Calculated properties

La₂TeSeHF [Imm2] by PBEsol => E_f -2.15 eV atom⁻¹
Ba2LaMoO6 [C2/m] by r2SCAN+U => average net Bader charge per Ba atom 1.58 e, average net Bader charge per La atom 2.08 e, average net Bader charge per Mo atom 2.66 e, average net Bader charge per O atom -1.32 e
h-BN [P6₃/mmc], complex formed by boron-site aluminum and boron-site aluminum by HSE06 (remark: Al_B–Al_B(0) has rearranged away from the named sites) => complex binding energy (energy cost of separating the pair) for Fermi level in the middle of the gap 0.44 eV, complex binding energy (energy cost of separating the pair) for neutral defects 0.44 eV
Ni₂Ge₂TeSe [P2₁] by PBEsol+DMFT => largest paramagnetic-state d-shell local moment at long times 0.052 μ_B, largest instantaneous d-shell magnetic moment 1.026 μ_B, mass enhancement factor 1.133
TiRh₃ [Pm-3m], uniaxial ε_[001] = +3%, ε⊥ = 0 by HSE06 => density of states N(E) averaged over approximately EF ± 0.2 eV 0.619 states/eV per atom, mean Fermi velocity ⟨vF⟩ 5.435 10⁵ m/s, E_strain 15.07 meV/atom, uniaxial stress (+ tensile, − compressive) 11.44 GPa
CaHg₂Cl₆ [P-1] by r2SCAN+rVV10 => effective mass of electrons 0.61 m_e
C₇H₈MnN₄O₃ [P-1] by r2SCAN+rVV10 => total magnetic moment per atom 0.00 μB per atom
FeHCl₄ [P2₁/m] by r2SCAN+U+rVV10 => antiferromagnetic-to-paramagnetic transition temperature 59 K, mean-field estimate of the ordering temperature 204 K, ΘCW -207 K, spin-wave bandwidth 21 meV, spin-wave velocity vsw (maximum) 11 km s⁻¹